DFT results

SrCdF4 (space group I41/a)
functional: DFT (PBEsol)
ΔEf: -3.0 eV per atom

Ta2Co3Si (space group P63/mmc)
functional: optB86b-vdW
remark: doubtful: it includes the strain energy of another functional's geometry
ΔEf: -0.5 eV per atom

TiMn4Te4 (space group I4/m)
functional: DFT (r2SCAN)
remark: doubtful: it includes the strain energy of another functional's geometry
ΔEf: -0.3 eV per atom

TaTi2W3C3 (space group P3m1)
functional: rSCAN
ΔEf: -0.5 eV per atom

Hf3GeC (space group Cmcm)
functional: r2SCAN+rVV10
ΔEf: -0.9 eV per atom

Rh2CuSi (space group P4/mmm)
functional: DFT (PBEsol)
ΔEf: -0.5 eV per atom

AuAl2S3I (space group Cm)
functional: DFT-LDA
remark: doubtful: it includes the strain energy of another functional's geometry
ΔEf: -0.8 eV per atom

InSiTe3 (space group P-31m)
functional: r2SCAN+rVV10
ΔEf: -0.3 eV per atom

Fe3PdAs8 (space group P2/m)
functional: DFT (r2SCAN)
ΔEf: -0.2 eV per atom

KAtCl4 (space group I4/mcm)
functional: r2SCAN+rVV10
ΔEf: -1.2 eV per atom

SrIr2GeAs (space group I4mm)
functional: DFT (r2SCAN)
ΔEf: -0.7 eV per atom

YIn2IO8 (space group Cmmm)
functional: DFT (r2SCAN)
ΔEf: -1.7 eV per atom

YHf (space group P-6m2)
functional: DFT (r2SCAN)
ΔEf: 0.2 eV per atom

BaNi3 (space group R-3m)
functional: hybrid DFT (HSE06)
remark: doubtful: it includes the strain energy of another functional's geometry
ΔEf: 0.1 eV per atom

Y5Si3 (space group P63/mcm)
functional: rev-vdW-DF2
ΔEf: -0.8 eV per atom

Fe(NH3)2C2O4 (space group C2/c)
functional: r2SCAN+U+rVV10
ΔEf: -0.9 eV per atom

yttrium monocarbide (YC) (space group I4/mmm), no spin
functional: r2SCAN+rVV10
ΔEf: -0.2 eV per atom

Hg3MgSTe3 (space group R3m)
functional: DFT (PBEsol)
ΔEf: -0.3 eV per atom

Ca3GeN3 (space group R-3)
functional: hybrid DFT (HSE06)
ΔEf: -0.8 eV per atom

Cr3PdN (space group P-4m2)
functional: DFT (r2SCAN)
ΔEf: -0.4 eV per atom

Ba4PtPd (space group C2/m)
functional: DFT (r2SCAN)
ΔEf: -0.6 eV per atom

Ag2CdSiSe4 (space group Pmn21)
functional: DFT (PBEsol)
ΔEf: -0.3 eV per atom

BiIrS (space group P213)
functional: r2SCAN+rVV10
ΔEf: -0.4 eV per atom

Ti5VS10 (space group P-1)
functional: DFT (r2SCAN)
ΔEf: -1.5 eV per atom

C14H10Au2CuN6 (space group P21/c)
functional: r2SCAN+rVV10
ΔEf: 0.1 eV per atom

Mg2AgAu4In (space group R-3m)
functional: DFT (r2SCAN)
ΔEf: -0.4 eV per atom

CsRbTeSe3 (space group C2/m)
functional: r2SCAN+rVV10
ΔEf: -0.8 eV per atom

MgGa2Te2Se2 (space group C2)
functional: r2SCAN+rVV10
ΔEf: -0.7 eV per atom

HgCoPu2O8 (space group Cmmm)
functional: r2SCAN+U
ΔEf: -2.1 eV per atom

TiZrGe2As2 (space group P4mm)
functional: MACE-MPA-0 (machine-learned potential)
ΔEf: -0.7 eV per atom

HgIn4Sb4Se (space group R3m)
functional: SOGGA
ΔEf: -0.1 eV per atom

HfZr2IrAu2In3 (space group Amm2)
functional: DFT (r2SCAN)
ΔEf: -0.6 eV per atom